Calculations on MgCdTe2 in Pmn21 with r2SCAN+rVV10 yield a distance to the next valence band of 0.00 eV. With r2SCAN+rVV10, we obtain for C11H14N2OS in P-1 a distance to the next valence band of 0.01 eV. With r2SCAN+rVV10, we obtain for C6H16GeI2P2 in P-1 a distance to the next valence band of 0.08 eV. With r2SCAN+rVV10, we obtain for BaMg2P2 in P-3m1 a distance to the next valence band of 0.00 eV. With r2SCAN+rVV10, we obtain for C4HF3N2O in P2_1/c a distance to the next valence band of 0.00 eV. Calculations on Cs2CaH2F2 in I4/mmm with r2SCAN yield a distance to the next valence band of 0.45 eV. Calculations on CaBi2S4 in R-3m with r2SCAN+rVV10 yield a distance to the next valence band of 0.69 eV. Calculations on Cs3Mg2SnCl9 in P-3m1 with r2SCAN+rVV10 yield a distance to the next valence band of 1.24 eV.